crystal  space group  theory  ΔE(VB1–VB2) [eV]
K4Mo3O7(O2)4·2H2O  P-1  r2SCAN meta-GGA  0.02
Ca<sub>3</sub>Al<sub>2</sub>As<sub>4</sub>  Pnnm  r2SCAN meta-GGA  0.00
SrSe<sub>3</sub>  Aea2  r2SCAN+rVV10  0.91
CaNb<sub>10</sub>O<sub>18</sub>  Pc  r2SCAN meta-GGA  0.07
ClFr₂I  R3̄m  r2SCAN+rVV10  0.00
K6OCl4  R-3c  r2SCAN+rVV10  0.00
C4H4Li2O6  C2221  r2SCAN+rVV10  0.00
LiBaPrO<sub>3</sub>  P2<sub>1</sub>/m  r2SCAN meta-GGA  0.19